Calculated properties

r2SCAN meta-GGA predicts that YbRe2 (P63/mmc) has a logarithmic derivative of the magnetic moment with respect to volume of 2.63 and a bulk modulus B of 209 GPa.